Calculated properties

CsLiPaTe3 in P21/m was studied in r2SCAN+rVV10, where its magnetic moment per formula unit equals 0.00 μB. Na2SbAsSe4 in Pc was studied in DFT-r2SCAN, where its magnetic moment equals 0.00 μB per formula unit.